Task: estimate the DFT (r2SCAN) result for a single tin impurity atom in Cu₂Y (space group Imma, #74) (remark: it replaces Cu; with a chemical potential of -0.25 eV for the replaced atom).
Answer: dissolution energy from the elemental solute -0.86 eV

Q: What does DFT-PBEsol give for Sr4SbTe2Cl (space group I4/mmm) (-1.2% biaxial strain in the (100) plane)?
A: The energy difference ΔE with respect to the unstrained lattice is 2.666 meV/atom and the average in-plane stress (σ_xx + σ_yy)/2 (tensile > 0) is -1.059 GPa.

Q: What does DFT (r2SCAN) give for NbLi₃O₄ (space group C2/m, #12)?
A: The ρ_calc is 3.96 g/cc, the energy relative to the most stable decomposition products is 8 meV/atom and the E_coh is 5.44 eV per atom.

Q: What does hybrid DFT (HSE06) give for the P–H complex (P_Ge–Hᵢ) in zincblende Si₀.₅Ge₀.₅ (space group F-43m, #216) (chemically ordered alloy) (remark: at or just beyond a band edge in HSE06)?
A: The (+2/0) level relative to the valence band maximum is -0.07 eV and the (+2/0) level's depth below the conduction band minimum is 1.17 eV.

Q: What does LDA (VWN) give for Hg3CdS4 (space group P-43m)?
A: The calculated band-gap energy is 0.00 eV.

Task: estimate the r2SCAN+SOC result for ZnAuCa (space group Pnma, #62).
Answer: electronic DOS in a window of about ±0.4 eV centered on the Fermi energy 0.494 states/eV per atom

Q: What does r2SCAN+rVV10 give for a film of rhombohedral RbSmO₂(0001) on zircon-type NbBO₄(100)?
A: The work of separation is 0.399 J m⁻², the d_min (film–substrate) is 2.89 angstrom and the interfacial dipole is -3.22 eV.

Q: What does DFT (r2SCAN) give for Sc₂GeO₅ (space group C2/c, #15)?
A: The electron Fröhlich parameter α_e is 2.89, the electron polaron binding energy is 185 meV, the polaron mass for electrons is 1.4 mₑ and the mean energy of the longitudinal polar phonons is 62 meV.

Task: estimate the DFT-PBEsol result for Mg2TiTaN4 (space group P2/m).
Answer: min. optical phonon freq. at Γ (imag. as negative) 153.8 cm^-1, dimensionless electron–phonon coupling λ_el-ph 0.574 and mean free path l_e of conduction electrons at 300 K 3.954 nm

Task: estimate the hybrid DFT (HSE06) result for Ga₄C₃ (space group R-3m, #166).
Answer: mean atomic volume 12.3 A^3/atom

Q: What does r2SCAN and PBEsol+U give for CoAg₂Ba₂O₂Se₂ (space group I4/mmm, #139)?
A: The strongest IR peak position is 233 cm^-1, the band strength A of the most intense IR absorption is 2460 km/mol, the total integrated IR intensity is 4232 km/mol and the ω_LO,max is 394 cm^-1.

Task: estimate the DFT (r2SCAN) result for Mo₉Ta (space group P2₁/m, #11).
Answer: density of states at the Fermi level 0.53 per eV per atom

Q: What does BLYP give for kagome Sn₂Fe₃?
A: The heat of formation is 0.14 eV per atom.

Task: estimate the r2SCAN + SOC result for holes in BiAsS₃ (space group Pnma, #62) (remark: The undoped crystal's own electrons and holes change the coefficient by 10 μV/K or more up to 10¹⁹ per cm³ at 900 K, and the second set's often at heavier doping and lower temperature too. Those values hang on the gap, and on giving electrons and holes the same relaxation time. r2SCAN usually makes a gap too narrow. HSE06 gives these bands a gap of 1.29 eV).
Answer: Seebeck coefficient at 600 K and a carrier concentration of 1e+18 cm⁻³ 704 μV/K, Seebeck coefficient at 600 K and a carrier concentration of 1e+19 cm⁻³ 508 μV/K, Seebeck coefficient at 600 K and a carrier concentration of 1e+20 cm⁻³ 312 μV/K and Seebeck coefficient at 600 K and a carrier concentration of 1e+21 cm⁻³ 125 μV/K

Task: estimate the r2SCAN+U result for RbAgPuCl6 (space group P-31c).
Answer: E_hull 14 meV/atom and ρ_calc 3.55 g/cc

Q: What does DFT (r2SCAN) give for Zn₂CoSc₃ (space group P4/mmm, #123)?
A: The compression modulus is 87 GPa.